formula  symmetry  method  result
theta-Al2O3  C2/m  r2SCAN meta-GGA  one-dimensional root-mean-square displacement of oxygen at 0 K 4.9 pm; one-dimensional root-mean-square displacement of oxygen at 300 K 6.3 pm; one-dimensional root-mean-square displacement of aluminum at 0 K 4.2 pm; one-dimensional root-mean-square displacement of aluminum at 300 K 5.7 pm
KNdPdO3  C2/m  r2SCAN meta-GGA  one-dimensional root-mean-square displacement of oxygen at 0 K 5.9 pm; one-dimensional root-mean-square displacement of oxygen at 300 K 9.1 pm; one-dimensional root-mean-square displacement of potassium at 0 K 5.8 pm; one-dimensional root-mean-square displacement of potassium at 300 K 11.2 pm; one-dimensional root-mean-square displacement of palladium at 0 K 3.4 pm; one-dimensional root-mean-square displacement of palladium at 300 K 7.0 pm